compound  symmetry  theory  result
Li2LuCu2Te4  R-3m  r2SCAN+D4  unit cell volume (hexagonal axes, 27 atoms) 703.1 Å³
ZnHg7SSe7  P3m1  r2SCAN+SOC  volume of the conventional unit cell 447.6 Å³; number of formula units Z 1